First-principles data

Pb3HgSe2Te2 [R3m] | GGA-PBEsol (remark: without LO-TO splitting) | top zone-centre optical mode: 134 cm-1
La2Ni2O5 [C2/c] | PBEsol+U (remark: without LO-TO splitting) | top zone-centre optical mode: 671 cm-1
Cd5S3SeTe [R3m] | SevenNet-l3i5 (machine-learned potential) (remark: without LO-TO splitting) | top zone-centre optical mode: 238 cm-1
Li6S2Se [I4/mmm] | GGA-PBEsol (remark: without LO-TO splitting) | top zone-centre optical mode: 479 cm-1
BaSrInSbO6 [F-43m] | r²SCAN (remark: has imaginary modes; without LO-TO splitting) | top zone-centre optical mode: 784 cm-1
Tl2PdF5 [P4/mmm] | r²SCAN (remark: has imaginary modes; without LO-TO splitting) | top zone-centre optical mode: 528 cm-1
hcp rhodium metal [P63/mmc] | GGA-PBEsol (remark: without LO-TO splitting) | top zone-centre optical mode: 253 cm-1
CaZnSn [P63mc] | r²SCAN (remark: without LO-TO splitting) | top zone-centre optical mode: 224 cm-1